Calculated properties

## Yb2(C2O4)(HPO3)2·4H2O [P-1, #2]
DFT (r2SCAN) results
m_e*: 47.00 m_0

## Cs2K2ZnBiP [R3m, #160]
rMGGAC results
m_e*: 0.30 m_0

## Cu2InAlO4 [P2/m, #10], +1% equibiaxial strain in (100)
DFT (r2SCAN) results
m_e*: 0.56 m_0

## Li4TiSnO6 [C2, #5]
DFT (r2SCAN) results
m_e*: 2.50 m_0